Calculated properties

1. L21 Cu₂InMn: DFT (PBE) unit cell volume 239.2 Å³, number of formula units Z 4, volume per atom 14.95 Å³